{"compound": "Al5 C3 N1", "space_group": "P63mc, #186", "system": "C 1s XPS peak", "method": "hybrid DFT (HSE06)", "binding energy relative to the valence band maximum [eV]": 280.87}
{"compound": "Dy1 H2 I1", "space_group": "R-3m, #166", "method": "r2SCAN+rVV10", "hole eff. mass (ab plane) [m₀]": 0.30, "c-axis hole mass mh,c [m₀]": 5.4}
{"compound": "Au2 Sn1 Sr1", "space_group": "P63/mmc, #194", "method": "DFT (r2SCAN)", "enthalpy of formation [eV atom⁻¹]": -0.60}
{"compound": "In2AlN3", "space_group": "P3m1", "system": "neutral N vacancy (site 2 of 6), 36-atom cell", "method": "DFT-PBEsol", "remark": "doubtful", "net spin magnetic moment per cell [Bohr magnetons]": 0.114, "maximum site-projected spin moment [Bohr magnetons]": 0.009}
{"compound": "Cd2 Mg1 S2 Se1", "space_group": "Imm2, #44", "system": "at 1 gigapascals", "method": "PET-MAD-S 1.6+D3(BJ) (machine-learned potential)", "lowest zone-centre optic mode frequency (negative when imaginary) [cm^-1]": 45.83}
{"compound": "EuCu4P3", "space_group": "P4/mmm", "method": "DFT (r2SCAN)", "magnetic moment at the Eu site [Bohr magnetons]": 6.70}
{"compound": "antifluorite rubidium(I) oxide", "space_group": "Fm-3m, #225", "system": "hole carriers", "method": "r2SCAN+SOC", "Seebeck coefficient (1e+18 cm⁻³ doping, 600 K) [μV K⁻¹]": 902, "Seebeck coefficient (1e+19 cm⁻³ doping, 600 K) [μV K⁻¹]": 704, "Seebeck coefficient (1e+20 cm⁻³ doping, 600 K) [μV K⁻¹]": 506, "Seebeck coefficient (1e+21 cm⁻³ doping, 600 K) [μV K⁻¹]": 308}
{"compound": "Pt2 Sn3", "space_group": "P63/mmc, #194", "system": "calculated at 300 K", "method": "DFT (r2SCAN)", "remark": "metallic, and in good metals electrons carry most of the heat; the lattice part leaves out scattering by electrons, so may be too high", "electronic thermal conductivity from the Wiedemann–Franz law at 300 K [W/mK]": 49, "lattice thermal conductivity (kL) [W/mK]": 1.5, "κL (isotopically pure) [W/mK]": 1.5, "lattice thermal conductivity at a grain size of 100 nm [W/mK]": 1.2, "lattice thermal diffusivity αL [mm²/s]": 0.79, "CV [MJ/(m³ K)]": 1.86, "heat-capacity-weighted anharmonic linewidth (% of frequency)": 3.5}